Computed values

When Mg3BN3 in P63/mmc (+0.8% biaxial strain in the (10-10) plane) is calculated with HSEsol, the calculated lowest direct bandgap is 2.455 eV.

When Ba3SnP3 in P2_1/c is calculated with r2SCAN+rVV10 and r2SCAN, the frequency of the most intense IR-active phonon is 293 cm^-1, the IR intensity of the most intense mode is 704 km/mol, the total intensity of the IR-active modes is 4188 km/mol and the wavenumber of the highest-lying longitudinal polar phonon is 339 cm^-1.

When holes in CuCdAlTe3 in Cm is calculated with HSE06 + SOC, the Seebeck coefficient (1e+18 cm⁻³ doping, 600 K) is 527 μV/K, the Seebeck coefficient (1e+19 cm⁻³ doping, 600 K) is 334 μV/K, the Seebeck coefficient (1e+20 cm⁻³ doping, 600 K) is 171 μV/K and the Seebeck coefficient (1e+21 cm⁻³ doping, 600 K) is 57 μV/K.

When Ca2MnSbO6 in P-1 is calculated with r2SCAN+U, the hole mass m_h at 8 degrees from [110] is 0.64 m_e, the hole mass m_h at 9 degrees from [1−1−1] is 2.4 m_e and the hole mass m_h at 4 degrees from [1−11] is 2.5 m_e.

We ran HSE on TiGaRuIr in R-3m (m/n superlattice, m = 4, n = 4) (remark: doubtful: it includes the strain energy of another functional's geometry) and found that its formation energy from the elements is -0.90 eV/atom.

We ran r²SCAN on Sc2Ga5Al in Pbam and found that its B_0 is 84 GPa.

When Sc4Ni3Ga in R-3m is calculated with r²SCAN, the ρλ along the worst axis is 15.1 ×10⁻¹⁶ Ω m².

When K2Be3SiAs4 in C222 is calculated with r²SCAN, the energy above the convex hull is 2 meV/atom, the atomisation energy per atom is 3.38 eV/atom and the D_calc is 3.52 g/cm^3.

When the GaAl3O6 (1 0 1) surface in P-1 (terminated by GaAl over 2 O) is calculated with r²SCAN, the calculated E_gap at the surface is 4.16 eV.

When YbLu3Co8 in P-4m2 is calculated with HISS, the calculated bandgap is 0.00 eV.

We ran r2SCAN+rVV10 shifted to the HSE06 gap on C6H14N2 in P2_1/c and found that its long-wavelength index of refraction is 1.62, its high-frequency dielectric constant is 2.62, its RI at 589 nm is 1.63, its long-wavelength refractive-index anisotropy is 0.039, its Δn at 589 nm is 0.048 and its Abbe number is 52.

We ran r2SCAN+rVV10 on In2GaF5 in C2/c and found that its CBM effective mass is 0.57 m_e.

When a vacant oxygen site in Aurivillius-phase Bi2W2O9 in Pbcn (Wyckoff position 8d at (0.25, 0.01, 0.41), chemical potential limit that minimizes the defect formation energy) is calculated with r2SCAN with HSE06 band edges (remark: further charges may be stable), the defect formation energy with E_F halfway between the VBM and CBM is -0.52 eV.

When LaSc5Rh4 in P4/mmm is calculated with r²SCAN, the volume-normalized absorption cross section of a small nanosphere in water (400–700 nm) is 24 μm²/μm³ and the volume-normalized absorption cross section of a small nanosphere in water (700–1350 nm) is 5.6 μm²/μm³.

We ran r²SCAN on ScPd2In2 in R-3m and found that its wavelength at the reflectance minimum is 460 nm and its reflectance at the dip is 42 %.

We ran r²SCAN on monoclinic Y2WO6 (at a temperature of 300 K) and found that its median mean free path of heat carriers is 42 nm, its median phonon group velocity (heat-carrying modes) is 3.1 km/s and its median τ of heat-carrying phonons is 12 ps.

We ran r²SCAN on MgCu4In in F-43m and found that its mean Bader charge on magnesium atoms is 1.60 e, its mean Bader charge on copper atoms is -0.41 e and its mean Bader charge on indium atoms is 0.05 e.

When Y3InO in Ama2 is calculated with r2SCAN+rVV10, the abs(C_Q) for O is 0.950 MHz and the highest nuclear quadrupole resonance frequency of oxygen is 0.285 MHz.

We ran r2SCAN+rVV10 on Pt6AlGa in Fm-3m (m/n superlattice, m = 1, n = 1) (remark: doubtful: it includes the strain energy of another functional's geometry) and found that its formation energy from the elements is -0.59 eV/atom.

We ran r2SCAN+rVV10 on Ca2CdSb2 in Pnma (at a temperature of 300 K) and found that its lattice thermal conductivity κ_L in the a direction is 0.56 W/mK, its lattice thermal conductivity along the b axis is 0.96 W/mK and its κ_L along c is 0.63 W/mK.

We ran r²SCAN on AlCr4Se8 in F-43m and found that its number of electrons in occupied 3p states per Al atom is 1.6, its number of electrons in occupied 3d states per Cr atom is 4.7, its occupied Cr 3d band center relative to the Fermi level is -2.09 eV, its number of electrons in occupied 4p states per Se atom is 4.5 and its occupied Se 4p band center relative to the Fermi level is -2.82 eV.

We ran r2SCAN + SOC on K2SnSbH in P21/m and found that its SOC-induced valence-band spin splitting is 0.00 meV, its valence-band spin-splitting coefficient α is 0.00 eV Å, its spin-orbit-induced spin splitting in the conduction band is 0.00 meV and its spin-splitting parameter α of the conduction band is 0.00 eV Å.

We ran r2SCAN+rVV10 on germanium-silicon-tellurium glass (32 at.% Ge, 33 at.% Si and 35 at.% Te) (remark: a learned potential made the glass; this method failed its lab check; its conductivities tend to be low) and found that its thermal conductivity at 600 K from Allen-Feldman theory is 0.180 W/mK.

We ran r²SCAN on CrZr2Se4 in C2/m and found that its mean Bader charge on chromium atoms is 1.06 e, its mean Bader charge on zirconium atoms is 1.82 e and its mean Bader charge on selenium atoms is -1.17 e.

We ran r²SCAN on MnRhZn6 in Fm-3m and found that its B_0 is 123 GPa.

When Nb8AsP7 in Cmm2 is calculated with HSE, the average volume per atom is 15.8 Å³/atom.

We ran HSE06 + SOC on holes in AgSnAsTe3 in P2_1/m and found that its Seebeck coefficient (1e+18 cm⁻³ doping, 300 K) is 525 μV/K, its Seebeck coefficient (1e+19 cm⁻³ doping, 300 K) is 331 μV/K, its Seebeck coefficient (1e+20 cm⁻³ doping, 300 K) is 162 μV/K and its Seebeck coefficient (1e+21 cm⁻³ doping, 300 K) is 23 μV/K.

We ran r2SCAN+U on Ni15O28 in P1 and found that its stiffness coefficient c11 is 146 GPa, its stiffness coefficient c12 is 83.9 GPa, its stiffness coefficient c13 is 57.3 GPa, its stiffness coefficient c22 is 101 GPa, its stiffness coefficient c23 is 45.6 GPa and its stiffness coefficient c33 is 331 GPa.

We ran GFN1-xTB (tight binding) on Ga3AlP3Sb in R3m and found that its Debye temperature from elastic constants is 323.8 K.

We ran r²SCAN on LaMg2SnSi in I4mm and found that its ħω_p (intraband, unscreened) is 4.42 eV, its minimum principal-axis bare plasma energy ħω_p,min is 3.40 eV, its energy of the lowest plasmon mode is 12.99 eV, its α_s (opaque sample) is 45 %, its T_lum (film thickness 10 nm) is 27 % and its width of the hyperbolic region is 0.00 eV.

We ran r²SCAN on SrPuO2(SeO3)2 in P-1 and found that its Pu local moment is 1.64 μB.

We ran HSE06+D3 on ZnSn2Sb2 in I4_1/amd and found that its magnetic moment per atom is 0.00 μB/atom.